## ZnAl2Si2 (P4/mmm)
r2SCAN results
conventional cell volume (5 atoms): 76.80 Å³

## TaSi3C4 (P3m1, #156)
LDA results
conventional cell volume (8 atoms): 89.47 Å³

## BiAlSr2O6 (I4/m, #87)
HSE06 results
conventional cell volume (20 atoms): 248.1 Å³
volume per atom: 12.41 Å³

## Al6Cu (C2/m, #12)
PBE results
conventional cell volume (14 atoms): 220.4 Å³

## LaNaTe2 (P-3m1, #164)
r2SCAN results
conventional cell volume (Z = 1): 141.5 Å³

## KScO2 (R-3m)
HSE06 results
conventional cell volume (hexagonal axes, Z = 3): 163.9 Å³

## CdCu2Sc3 (P4/mmm, #123)
WC results
conventional cell volume: 106.5 Å³
number of atoms in the cell: 6
volume per atom: 17.75 Å³

## Ni2Nb3 (I4/mmm, #139)
optB88-vdW results
conventional cell volume (10 atoms): 154.0 Å³

## CdSnSeTe (P4/nmm, #129)
rev-vdW-DF2 results
conventional cell volume (8 atoms): 221.3 Å³
volume per atom: 27.67 Å³

## Al2Au2VNb (C2/m, #12)
HSE06 results
conventional cell volume: 195.5 Å³
number of atoms in the cell: 12

## FeCrMn2Mo2 (C2/m, #12)
PBEsol results
conventional cell volume (Z = 2): 144.6 Å³
volume per atom: 12.05 Å³

## CuAuSrSi2 (I-4m2, #119)
PET-OMAD-S (machine-learned potential) results
conventional cell volume: 180.9 Å³
number of formula units Z: 2
volume per atom: 18.09 Å³

## LaPtAu2 (C2/c)
SevenNet-0 (machine-learned potential) results
conventional cell volume (16 atoms): 351.4 Å³
volume per atom: 21.96 Å³

## PtS (P42/mmc)
optB88-vdW results
conventional cell volume: 76.79 Å³
number of formula units Z: 2
volume per atom: 19.20 Å³

## Ge3Sn (P3m1, #156)
BEEF-vdW results
conventional cell volume: 220.5 Å³
number of atoms in the cell: 8
volume per atom: 27.56 Å³

## Os2CsO6 (Fd-3m, #227)
B3LYP results
conventional cell volume (72 atoms): 1073 Å³
volume per atom: 14.90 Å³

## PbCl2-type ThS2 (Pnma)
HSE06 results
conventional cell volume: 267.6 Å³
number of formula units Z: 4

## CdHgSeTe (R3m)
CHGNet 0.3.0 (machine-learned potential) results
conventional cell volume (hexagonal axes): 398.6 Å³
number of atoms in the cell: 12

## Cu2SrO2 (I4_1/amd, #141)
PBEsol results
conventional cell volume: 285.8 Å³
number of atoms in the cell: 20
volume per atom: 14.29 Å³

## MgHf5Ir6 (Immm)
PBEsol results
conventional cell volume (Z = 2): 399.8 Å³
volume per atom: 16.66 Å³

## high cristobalite (silica)
r2SCAN results
conventional cell volume (24 atoms): 405.6 Å³

## CoAlSi (P21/m)
HSE06 results
conventional cell volume: 79.44 Å³
number of formula units Z: 2

## NiKP (P4/nmm, #129)
r2SCAN results
conventional cell volume: 156.8 Å³
number of atoms in the cell: 6

## WNbTa4C3 (P3m1, #156)
HISS results
conventional cell volume: 120.6 Å³
number of formula units Z: 1